Computed values

Compound & Space group & Functional & Result \\
\hline
Yb2PdWO6 & C2/m & r2SCAN+U & plasma frequency 0.36 eV; rms Fermi velocity 0.22 ×10⁵ m/s; resistivity times mean free path 94.4 ×10⁻¹⁶ Ω m²; lowest plasma frequency 0.20 eV; highest plasma frequency 0.42 eV; resistivity times mean free path along best axis 64.7 ×10⁻¹⁶ Ω m² \\
Ca8Al2Ge & Immm & r2SCAN meta-GGA & plasma frequency 1.67 eV; rms Fermi velocity 3.19 ×10⁵ m/s; resistivity times mean free path 59.5 ×10⁻¹⁶ Ω m²; lowest plasma frequency 1.39 eV; highest plasma frequency 1.88 eV; resistivity times mean free path along best axis 47.2 ×10⁻¹⁶ Ω m² \\
Y2Rh3Sn5 & Cmc21 & r2SCAN meta-GGA & plasma frequency 3.19 eV; rms Fermi velocity 4.49 ×10⁵ m/s; resistivity times mean free path 23.1 ×10⁻¹⁶ Ω m²; lowest plasma frequency 1.42 eV; highest plasma frequency 4.82 eV; resistivity times mean free path along best axis 10.7 ×10⁻¹⁶ Ω m² \\
YAgAuZn & F-43m & r2SCAN meta-GGA & plasma frequency 5.75 eV; rms Fermi velocity 6.26 ×10⁵ m/s; resistivity times mean free path 10.1 ×10⁻¹⁶ Ω m² \\
Ba2Pd5Ag5 & Pmmm & r2SCAN meta-GGA & plasma frequency 3.88 eV; rms Fermi velocity 7.44 ×10⁵ m/s; resistivity times mean free path 25.1 ×10⁻¹⁶ Ω m²; lowest plasma frequency 3.33 eV; highest plasma frequency 4.78 eV; resistivity times mean free path along best axis 18.2 ×10⁻¹⁶ Ω m² \\
LiCaSi2 & Pnma & r2SCAN meta-GGA & plasma frequency 2.88 eV; rms Fermi velocity 4.27 ×10⁵ m/s; resistivity times mean free path 27.3 ×10⁻¹⁶ Ω m²; lowest plasma frequency 2.07 eV; highest plasma frequency 3.98 eV; resistivity times mean free path along best axis 16.0 ×10⁻¹⁶ Ω m² \\
Ba2Ca6Rh & Fm-3m & r2SCAN meta-GGA & plasma frequency 2.29 eV; rms Fermi velocity 2.81 ×10⁵ m/s; resistivity times mean free path 29.5 ×10⁻¹⁶ Ω m² \\
Ba2MgGa & Cmcm & r2SCAN meta-GGA & plasma frequency 2.45 eV; rms Fermi velocity 3.63 ×10⁵ m/s; resistivity times mean free path 32.2 ×10⁻¹⁶ Ω m²; lowest plasma frequency 1.50 eV; highest plasma frequency 3.14 eV; resistivity times mean free path along best axis 21.2 ×10⁻¹⁶ Ω m² \\